monoclinic MgV₃I₈ (C2/m) / r²SCAN+U+rVV10 / hole eff. mass (4° from bc-plane normal): 7.9 m0 / hole effective mass along the b axis: 9.4 m0 / hole effective mass m_h* at 4° from [001]: 16 m0
monoclinic Y₄CuIn (P2₁/m) / r2SCAN meta-GGA / ε″ (interband, 0.5 eV): 55 / ε″ (interband, 0.75 eV): 40 / ε″ (interband, 1 eV): 36 / ε″ (interband, 1.25 eV): 27 / ε″ (interband, 1.5 eV): 24 / ε″ (interband, 2 eV): 17
tetragonal Pd₆PtAg (P4/mmm) / r²SCAN + SOC / μ₀M_spin: 0.24 T
a-Ta₂O₅, gadolinium incorporated on the tantalum site (Gd_Ta), average over sites / HSE06 hybrid DFT (remark: this method failed its lab check; a learned potential made the glass) / ε(0/-) − E_v: 2.28 eV / E_c − ε(0/-): 2.61 eV / ε(-/2-) − E_v: 1.54 eV / E_c − ε(-/2-): 3.34 eV / ε(0/2-) − E_v: 1.91 eV / E_c − ε(0/2-): 2.97 eV
BaSrInNbO6 (F-43m) / r2SCAN meta-GGA (remark: has imaginary modes; without LO-TO splitting) / maximum zone-center phonon frequency (no LO-TO splitting): 826 cm⁻¹
NiV2O6 (P-1) / r2SCAN meta-GGA / crystal density: 4.42 g/cm³ / formation energy ΔE_cp relative to the most competing phases: -4 meV/atom / cohesive energy: 5.69 eV/atom
monoclinic AsS₂ (P2₁) / r²SCAN+rVV10 and r²SCAN / mean longitudinal optical phonon energy: 26 meV
orthorhombic CsTlBr₄ (P2₁2₁2₁) / r²SCAN+rVV10 / G-modulus: 5.2 GPa / elastic modulus (E): 13.6 GPa / Poisson ratio (ν): 0.31 / crystal density: 4.95 g/cm³ / incompressibility K: 11.8 GPa / universal anisotropic index: 0.25